Simulation summary

r²SCAN+rVV10 run on PdNi4Cu3 (space group P2/c), Pt substituting for Pd, 1 in 4 (remark: doubtful: the average over energy may be far from the value at the Fermi level itself, and can even change the other way) finished: spin polarisation near the Fermi level = -61.93 %